formula & space group & method & calculated smallest direct gap [eV] \\
\hline
monoclinic CrAsS3 & C2/m & HSE06 & 1.12 \\
monoclinic Sr2TiMoO6 & C2/m & HSE06 & 0.78 \\